Calculated properties

Co2SbAsSe2 in P21 by GGA-PBEsol → cell volume (12 atoms) 196.3 Å³, volume per atom 16.36 Å³
tetragonal SnPbSeTe in I-4m2, #119 by DFT-LDA → cell volume (Z = 4) 462.4 Å³
CsCuF6 in R-3 by HSE → cell volume (hexagonal axes, Z = 3) 430.2 Å³
monoclinic BaSi₄O₉ in C2, #5 by SCAN+rVV10 → cell volume (28 atoms) 315.2 Å³
Nb4Sb2O in P-6m2 by WC → cell volume 129.7 Å³, number of atoms in the cell 7, volume per atom 18.53 Å³
orthorhombic Ti₂CoNi in Amm2, #38 by GGA-PBEsol → cell volume 207.3 Å³, number of formula units Z 4, volume per atom 12.95 Å³
tetragonal MoPt₄ in I4/m, #87 by HSE → cell volume 150.0 Å³, number of atoms in the cell 10
tetragonal Zr₃TiRh₄ in P4/mmm, #123 by PET-OMAD-S (machine-learned potential) → cell volume 131.3 Å³, number of formula units Z 1
orthorhombic LiGaSSe in I2₁2₁2₁, #24 by SevenNet-0 (machine-learned potential) → cell volume 356.3 Å³, number of atoms in the cell 16
rock-salt MgSe by GGA-PBEsol → cell volume (8 atoms) 161.7 Å³
rhombohedral Ti₂V₂C₃ in R3m, #160 by GGA-PBEsol → cell volume (hexagonal axes, 21 atoms) 217.6 Å³
monoclinic Ge₃As₂Te₆ in Cm, #8 by rev-vdW-DF2 → cell volume (22 atoms) 607.9 Å³
Sc2In3YP6 in P3m1 by MACE-MPA-0 (machine-learned potential) → cell volume (12 atoms) 249.3 Å³
triclinic In₄Sn₃O₁₂ in P-1, #2 by r2SCAN+rVV10 → cell volume 459.0 Å³, number of formula units Z 2
Na3USn2S6 in C2/m by r²SCAN → cell volume 567.1 Å³, number of formula units Z 2
trigonal Hf₆Tl₄B₃ in P-3m1, #164 by r²SCAN → cell volume 254.8 Å³, number of atoms in the cell 13
orthorhombic AgTlS in Pnma, #62 by MACE-MPA-0 (machine-learned potential) → cell volume 308.9 Å³, number of formula units Z 4, volume per atom 25.74 Å³
cubic Mn₂FeAs in F-43m, #216 by r²SCAN → cell volume (16 atoms) 206.2 Å³, volume per atom 12.89 Å³
chalcopyrite MgSiN2 in I-42d by CHGNet 0.3.0 (machine-learned potential) → cell volume 173.1 Å³, number of atoms in the cell 16
hexagonal YRuGa in P-6m2, #187 by PET-OMAD-S (machine-learned potential) → cell volume 56.89 Å³, number of formula units Z 1, volume per atom 18.96 Å³
monoclinic K₃Nb₂S₁₁ in C2/c, #15 by r2SCAN+rVV10 → cell volume (Z = 8) 3311 Å³
rhombohedral Li₂SnWO₆ in R3, #146 by PET-OMat-S+D3(BJ) (machine-learned potential) → cell volume (hexagonal axes, 30 atoms) 317.9 Å³
hexagonal LiTi₅Sb₃ in P6₃/mcm, #193 by r2SCAN+rVV10 → cell volume (18 atoms) 318.8 Å³, volume per atom 17.71 Å³
orthorhombic Y₃Ir₂Al₉ in Immm, #71 by r²SCAN → cell volume 508.8 Å³, number of formula units Z 2, volume per atom 18.17 Å³